crystal & symmetry & functional & electronic heat capacity coefficient γ [mJ/(mol K²)] \\
\hline
PtCo$_{3}$ & Fmmm & PBEsol+DMFT & 52.52 \\